Rb2KRhF6 [Fm-3m, cubic] by r2SCAN -> shear modulus of elasticity 16.7 GPa, E 44.4 GPa, Poisson's ratio ν 0.33, D_calc 4.02 g/cm3, modulus of hydrostatic compression 42.6 GPa, universal anisotropic index 4.6; vs observed: density 4.01 g/cm³ (elpasolite, powder)
Hf2FePt [P4/mmm] by r2SCAN -> (V_xx − V_yy)/V_zz at the Hf site 0.00, principal EFG component V_zz at the Fe site 1.65 ×10²¹ V/m², (V_xx − V_yy)/V_zz at the Fe site 0.00